First-principles data

We ran HSE on Eu4Pt in P2/m and found that its cell volume V is 216.1 Å³, its number of formula units Z is 1 and its volume per atom is 43.22 Å³. When In2Al2P3Sb in Amm2 is calculated with PBEsol+D3(BJ), the cell volume (16 atoms) is 385.6 Å³. When LuGa(BO₃)₂ in R-3, no. 148 is calculated with r2SCAN+rVV10, the cell volume V (hexagonal axes, 30 atoms) is 294.9 Å³. We ran r²SCAN on InAsS4 in I-4 and found that its unit cell volume is 317.0 Å³ and its number of atoms in the cell is 12. When Rb2BaPb2S4 in C2/m is calculated with r2SCAN+rVV10, the cell volume V is 582.3 Å³ and the number of formula units Z is 2. We ran GGA-PBE on PdAuSn in I4/mmm, no. 139 and found that its unit-cell volume (12 atoms) is 234.2 Å³ and its volume per atom is 19.52 Å³. We ran GGA-PBEsol on Ca₂Ni₄AgP₃ in P-4m2, no. 115 and found that its conventional cell volume (10 atoms) is 147.1 Å³. When WPt4 in I4/m is calculated with SevenNet-l3i5 (machine-learned potential), the unit cell volume is 155.2 Å³ and the number of atoms in the cell is 10. We ran GGA-PBEsol on Sc3Tl2InSe6 in C2/m and found that its unit cell volume (Z = 2) is 593.7 Å³. When Ba₂In₂Se₅ in Pbca, no. 61 is calculated with LDA, the unit cell volume (72 atoms) is 2081 Å³. We ran r2SCAN+rVV10 on Gd(OH)₂Br in P2₁/m, no. 11 and found that its unit cell volume is 151.9 Å³, its number of formula units Z is 2 and its volume per atom is 12.66 Å³. When ordered AlP₀.₅Sb₀.₅ in P4/mmm, no. 123 is calculated with PET-OMat-S (machine-learned potential), the unit cell volume (4 atoms) is 81.39 Å³ and the volume per atom is 20.35 Å³. We ran r²SCAN on CeIrAl in Pnma and found that its cell volume V is 236.3 Å³ and its number of atoms in the cell is 12. When Zn₂Ge₂P₂SbAs in P1, no. 1 is calculated with LDA, the unit cell volume is 175.8 Å³ and the number of formula units Z is 1. We ran r²SCAN on Hf₅ZrN₆ in P-6m2, no. 187 and found that its unit-cell volume (12 atoms) is 139.2 Å³. When CsAuBr₂Cl in Cm, no. 8 is calculated with GGA-PBE, the unit cell volume is 720.7 Å³, the number of atoms in the cell is 20 and the volume per atom is 36.04 Å³. We ran r2SCAN+rVV10 on MoAu₃P₂ in Cm, no. 8 and found that its volume of the conventional unit cell is 2327 Å³, its number of formula units Z is 24 and its volume per atom is 16.16 Å³. When Y₂MgCBi in P4/mmm, no. 123 is calculated with r²SCAN, the cell volume (5 atoms) is 109.5 Å³ and the volume per atom is 21.89 Å³. We ran r²SCAN on Ti₂Ru₃BiSb in Cm, no. 8 and found that its unit-cell volume (Z = 2) is 242.8 Å³. When SrCaCdAsSb in Cmc2₁, no. 36 is calculated with GGA-PBEsol, the unit cell volume (20 atoms) is 568.2 Å³. When PtScTe in P4/nmm is calculated with r2SCAN+rVV10, the volume of the unit cell is 128.5 Å³ and the number of formula units Z is 2. We ran r²SCAN on GdYCu2O2Se2 in P4mm and found that its cell volume is 132.2 Å³ and its number of atoms in the cell is 8. We ran HSE on Rh3Pd3Zn3InGa2 in Cmm2 and found that its cell volume V is 344.8 Å³ and its number of atoms in the cell is 24. When WMoSeTe₃ in Pm, no. 6 is calculated with rev-vdW-DF2, the volume of the conventional unit cell is 291.6 Å³ and the number of formula units Z is 2. We ran GGA-PBE on LaAuPb2 in P4/nmm and found that its cell volume V (Z = 2) is 227.8 Å³ and its volume per atom is 28.48 Å³. When Sr₂GeO₄ in I4/mmm, no. 139 is calculated with SevenNet-l3i5 (machine-learned potential), the volume of the unit cell is 188.8 Å³ and the number of atoms in the cell is 14. We ran r2SCAN+D4 on ZrSiTe in P4/nmm and found that its cell volume (6 atoms) is 135.6 Å³ and its volume per atom is 22.60 Å³. When NiAs-type AuSn is calculated with MACE-MPA-0 (machine-learned potential), the volume of the conventional unit cell (Z = 2) is 95.39 Å³. When BaGd2ZnO5 in Pnma is calculated with GGA-PBE, the cell volume V (36 atoms) is 526.0 Å³ and the volume per atom is 14.61 Å³. When Ta₃Mo₂Rh in P4/mmm, no. 123 is calculated with PET-OMAD-S (machine-learned potential), the cell volume is 96.83 Å³, the number of atoms in the cell is 6 and the volume per atom is 16.14 Å³. We ran HSE on Sr₂YTaO₆ in I4/m, no. 87 and found that its cell volume V is 281.6 Å³ and its number of atoms in the cell is 20. When skippenite (Bi₂Se₂Te) is calculated with PBE+D3(BJ), the volume of the unit cell (hexagonal axes, 15 atoms) is 447.1 Å³.